Within r2SCAN shifted to the HSE06 gap, Na2YIO6 (P21/c) is found to have an energy at which direct absorption first reaches 1 per micrometre of 5.02 eV, a theoretical onset–gap separation (E_onset − E_gap) of 0.35 eV, an energy at which direct absorption first reaches 10 per micrometre of 5.87 eV, a 589 nm absorption coefficient due to k-conserving transitions of 0.00 per μm and an ideal PCE at 0.5 μm absorber thickness (direct transitions only) of 0.0 %.

Within r2SCAN+rVV10 shifted to the HSE06 gap, Tl2CsF3 (Pmc21) is found to have an energy at which direct absorption first reaches 1 per micrometre of 4.03 eV, a theoretical onset–gap separation (E_onset − E_gap) of 0.80 eV, an energy at which direct absorption first reaches 10 per micrometre of 4.19 eV, a 589 nm absorption coefficient due to k-conserving transitions of 0.00 per μm and an ideal PCE at 0.5 μm absorber thickness (direct transitions only) of 0.1 %.

Within r2SCAN shifted to the HSE06 gap, Cs3ReH8 (I-42m) is found to have an energy at which direct absorption first reaches 1 per micrometre of 3.13 eV, a theoretical onset–gap separation (E_onset − E_gap) of 0.20 eV, an energy at which direct absorption first reaches 10 per micrometre of 3.33 eV, a 589 nm absorption coefficient due to k-conserving transitions of 0.00 per μm and an ideal PCE at 0.5 μm absorber thickness (direct transitions only) of 3.3 %.

C5H12N2O3 (P2/c) was studied in r2SCAN+rVV10 shifted to the HSE06 gap, where its energy at which direct absorption first reaches 1 per micrometre equals 7.26 eV, its theoretical onset–gap separation (E_onset − E_gap) equals 0.30 eV, its energy at which direct absorption first reaches 10 per micrometre equals 7.36 eV, its 589 nm absorption coefficient due to k-conserving transitions equals 0.00 per μm and its ideal PCE at 0.5 μm absorber thickness (direct transitions only) equals 0.0 %.

Within r2SCAN shifted to the HSE06 gap, MoNbKO6 (P3) is found to have an energy at which direct absorption first reaches 1 per micrometre of 4.75 eV, a theoretical onset–gap separation (E_onset − E_gap) of 0.03 eV, an energy at which direct absorption first reaches 10 per micrometre of 4.80 eV, a 589 nm absorption coefficient due to k-conserving transitions of 0.00 per μm and an ideal PCE at 0.5 μm absorber thickness (direct transitions only) of 0.0 %.

PuRbO4 (P21/c) was studied in r2SCAN shifted to the HSE06 gap, where its energy at which direct absorption first reaches 1 per micrometre equals 3.33 eV, its theoretical onset–gap separation (E_onset − E_gap) equals 0.13 eV, its energy at which direct absorption first reaches 10 per micrometre equals 3.52 eV, its 589 nm absorption coefficient due to k-conserving transitions equals 0.00 per μm and its ideal PCE at 0.5 μm absorber thickness (direct transitions only) equals 2.1 %.

PuK2Rb3O6 (C2/m) was studied in r2SCAN shifted to the HSE06 gap, where its energy at which direct absorption first reaches 1 per micrometre equals 3.58 eV, its theoretical onset–gap separation (E_onset − E_gap) equals 0.05 eV, its energy at which direct absorption first reaches 10 per micrometre equals 3.63 eV, its 589 nm absorption coefficient due to k-conserving transitions equals 0.00 per μm and its ideal PCE at 0.5 μm absorber thickness (direct transitions only) equals 1.0 %.

Cs2LiTi3F12 (R-3m) was studied in r2SCAN+U shifted to the HSE06 gap, where its energy at which direct absorption first reaches 1 per micrometre equals 3.52 eV, its theoretical onset–gap separation (E_onset − E_gap) equals 0.21 eV, its energy at which direct absorption first reaches 10 per micrometre equals 7.97 eV, its 589 nm absorption coefficient due to k-conserving transitions equals 0.00 per μm and its ideal PCE at 0.5 μm absorber thickness (direct transitions only) equals 1.0 %.